Task: estimate the MACE-MPA-0 (machine-learned potential) result for rhombohedral ScGaN<sub>2</sub> (space group R-3m).
Answer: volume of the unit cell (hexagonal axes, 12 atoms) 126.5 Å³

Q: What does PET-OMat-S+D3(BJ) (machine-learned potential) give for Janus SnSSe?
A: The volume of the unit cell (3 atoms) is 72.67 Å³.

Task: estimate the PET-MAD-S 1.6 (machine-learned potential) result for rhombohedral In<sub>2</sub>CTe (space group R3m).
Answer: volume of the unit cell (hexagonal axes, 12 atoms) 298.0 Å³

Q: What does AM05 give for cubic Hf<sub>3</sub>TiN<sub>4</sub> (space group Pm-3m)?
A: The volume of the unit cell is 86.98 Å³, the number of atoms in the cell is 8 and the volume per atom is 10.87 Å³.

Q: What does DFT (r2SCAN) give for orthorhombic InSbSe<sub>4</sub> (space group Cmmm)?
A: The volume of the unit cell is 335.7 Å³ and the number of formula units Z is 2.

Q: What does DFT (r2SCAN) give for monoclinic Pb<sub>3</sub>Sn<sub>2</sub>Se<sub>5</sub> (space group C2/m)?
A: The volume of the unit cell is 572.5 Å³, the number of formula units Z is 2 and the volume per atom is 28.62 Å³.

Task: estimate the DFT (PBEsol) result for monoclinic CdHgZn<sub>2</sub>S<sub>4</sub> (space group C2).
Answer: volume of the unit cell 351.2 Å³ and number of formula units Z 2

Q: What does DFT (r2SCAN) give for tetragonal Mg<sub>3</sub>PdZn<sub>2</sub> (space group P4/mmm)?
A: The volume of the unit cell (Z = 1) is 100.4 Å³.

Q: What does DFT (r2SCAN) give for orthorhombic UFeSi<sub>2</sub> (space group Pnma)?
A: The volume of the unit cell is 260.3 Å³ and the number of atoms in the cell is 16.

Task: estimate the r2SCAN+rVV10 result for rhombohedral BiNpCl<sub>6</sub> (space group R-3).
Answer: volume of the unit cell (hexagonal axes, 24 atoms) 703.7 Å³ and volume per atom 29.32 Å³

Task: estimate the DFT (PBE) result for RuO2 (space group P42/mnm).
Answer: volume of the unit cell (6 atoms) 64.47 Å³

Task: estimate the hybrid DFT (HSE06) result for KNaNb2N4 (space group I-4).
Answer: volume of the unit cell (16 atoms) 273.3 Å³

Q: What does DFT (r2SCAN) give for tetragonal CrRuAl<sub>3</sub> (space group P4mm)?
A: The volume of the unit cell is 1126 Å³, the number of atoms in the cell is 80 and the volume per atom is 14.07 Å³.

Q: What does DFT (r2SCAN) give for Na4TiSe4 (space group P-421c)?
A: The volume of the unit cell (18 atoms) is 468.5 Å³.

Q: What does r2SCAN+rVV10 give for Sn2GeAs4 (space group P63/mmc)?
A: The volume of the unit cell is 315.8 Å³ and the number of formula units Z is 2.

Q: What does PBE+D3 give for hexagonal zinc telluride (space group P6<sub>3</sub>mc)?
A: The volume of the unit cell is 114.8 Å³ and the number of formula units Z is 2.